Calculated properties

crystal	symmetry	functional	result
WMo$_{4}$Al	P$\bar{1}$	HISS	conventional cell volume 91.45 Å³; number of atoms in the cell 6
MgTe$_{2}$O$_{5}$	Pbcn	revPBE	unit cell volume (32 atoms) 506.2 Å³